Pna21 CdP2(100) on Pca21 Bi2MoO6(100) | r²SCAN+rVV10 with HSE06 band edges | valence band offset of CdP₂ with respect to Bi₂MoO₆ 2.41 eV | conduction band offset of CdP₂ with respect to Bi₂MoO₆ 1.48 eV
tetragonal LaCuOS (102)/cubic InP (110) | r²SCAN+rVV10 with HSE06 band edges | valence band offset of LaCuOS with respect to InP -0.0488 eV | conduction band offset of LaCuOS with respect to InP 1.43 eV
hexagonal MoSe₂ (0001)/TiO₂ (110) (P4₂/mnm) | r²SCAN+rVV10 with HSE06 band edges | valence band offset of MoSe₂ with respect to TiO₂ 2.51 eV | conduction band offset of MoSe₂ with respect to TiO₂ 0.54 eV
Pa-3 MgTe2(100) on Fm-3m PbTe(100) | r²SCAN+rVV10 with HSE06 band edges | valence band offset of MgTe₂ with respect to PbTe -0.654 eV | conduction band offset of MgTe₂ with respect to PbTe 0.703 eV
Fm-3m AgBr(111) on P-421m AgYTe2(101) | r²SCAN+rVV10 with HSE06 band edges | valence band offset of AgBr with respect to AgYTe₂ -0.739 eV | conduction band offset of AgBr with respect to AgYTe₂ -0.232 eV
R-3 ZnSnF6(01-12) on Cmcm Ta3N5(110) | r²SCAN+rVV10 with HSE06 band edges | valence band offset of ZnSnF₆ with respect to Ta₃N₅ -4.26 eV | conduction band offset of ZnSnF₆ with respect to Ta₃N₅ -0.171 eV
Fm-3m SrTe(100) on C2/c Y2MoO6(100) | r²SCAN+rVV10 with HSE06 band edges | valence band offset of SrTe with respect to Y₂MoO₆ 2.11 eV | conduction band offset of SrTe with respect to Y₂MoO₆ 0.97 eV
F-43m CdS(100) on I-42d MgGeP2(001) | r²SCAN+rVV10 with dielectric-dependent hybrid r²SCAN band edges (remark: not checked against measurements) | valence band offset of CdS with respect to MgGeP₂ -0.72 eV | conduction band offset of CdS with respect to MgGeP₂ -0.38 eV
tetragonal SrHBr (001)/rhombohedral KTbS₂ (10-14) | r²SCAN+rVV10 with HSE06 band edges (remark: 4f levels left out) | valence band offset of SrHBr with respect to KTbS₂ -0.81 eV | conduction band offset of SrHBr with respect to KTbS₂ 0.82 eV
F-43m CdTe(110) on P4/nmm CaHCl(001) | r²SCAN+rVV10 with HSE06 band edges | valence band offset of CdTe with respect to CaHCl 1.67 eV | conduction band offset of CdTe with respect to CaHCl -1.96 eV
orthorhombic Ca₃GeO (110)/cubic CaF₂ (111), coincidence cell 3 | r²SCAN+rVV10 with HSE06 band edges | valence band offset of Ca₃GeO with respect to CaF₂ 7.77 eV | conduction band offset of Ca₃GeO with respect to CaF₂ -1.11 eV
P4/nmm AgLaOS(001) on P42/mnm GeO2(100) | r²SCAN+rVV10 with HSE06 band edges | valence band offset of AgLaOS with respect to GeO₂ 3.71 eV | conduction band offset of AgLaOS with respect to GeO₂ 2.36 eV